Calculated properties

Crystal & Space group & Case & Method & Remark & Result \\
\hline
BaZnGa$_3$ & I$\bar{4}$m2 & - & r2SCAN & - & elastic stiffness constant C$_{11}$ 92.4 GPa; elastic stiffness constant C$_{12}$ 28.4 GPa; elastic stiffness constant C$_{13}$ 39.0 GPa; elastic stiffness constant C$_{33}$ 86.8 GPa; elastic stiffness constant C$_{44}$ 44.4 GPa; elastic stiffness constant C$_{66}$ 36.5 GPa \\
TlPbSCl & P3m1 & - & r2SCAN+rVV10 & - & formation energy relative to the convex hull 65 meV per atom; E$_{coh}$ per atom 3.34 eV per atom; calculated density 6.84 g/cm^3; DFT+SOC formation energy -0.779 eV per atom \\
Mn$_3$RhPt$_4$ & Cmmm & - & r2SCAN & - & Mn spin moment magnitude (with SOC) 3.97 μB; Rh spin moment magnitude (with SOC) 0.45 μB; net spin magnetic moment including spin–orbit interaction 4.58 μB per formula unit \\
NbRhGe & F$\bar{4}$3m & antimony atom occupying a germanium lattice site (Sb$_\text{Ge}$) & r2SCAN with HSE06 band edges & further charges may be stable & transition level ε(+/0) measured from the VBM 1.34 eV; transition level ε(+/0) measured down from the CBM 0.00 eV \\